First-principles data

With r²SCAN+rVV10, we obtain for Ga₂Se₂S (I4₁md, no. 109) (at 300 K) a cubic force at classical thermal amplitudes (% of harmonic) of 18, a Γ_4ph as a percentage of Γ_total for heat-carrying phonons of 29 and a percentage contribution of tunneling to thermal conductivity of 5.
Calculations on silicon ditelluride (SiTe₂) (P2₁/c, no. 14) (at 300 K) with r²SCAN+rVV10 yield a cubic force at classical thermal amplitudes (% of harmonic) of 18, a Γ_4ph as a percentage of Γ_total for heat-carrying phonons of 10 and a percentage contribution of tunneling to thermal conductivity of 4.
With r²SCAN+U+rVV10, we obtain for Mn₅SnO₁₂ (C2/m, no. 12) (at 300 K) a cubic force at classical thermal amplitudes (% of harmonic) of 13 and a Γ_4ph as a percentage of Γ_total for heat-carrying phonons of 5.
Calculations on K₃LiIrO₄ (C2/c, no. 15) (at 300 K) with DFT (r2SCAN) yield a cubic force at classical thermal amplitudes (% of harmonic) of 23, a Γ_4ph as a percentage of Γ_total for heat-carrying phonons of 21 and a percentage contribution of tunneling to thermal conductivity of 20.
With r²SCAN+rVV10, we obtain for molybdenum ditelluride (MoTe₂) (P2₁/m, no. 11) (at 600 K) a cubic force at classical thermal amplitudes (% of harmonic) of 22, a Γ_4ph as a percentage of Γ_total for heat-carrying phonons of 5 and a percentage contribution of tunneling to thermal conductivity of 2.